Computed values

formula & symmetry & functional & cell volume [Å³] & number of atoms in the cell \\
\hline
Sn$_2$TiSc$_3$N$_2$ & P3m1 & PBEsol & 126.7 & 8 \\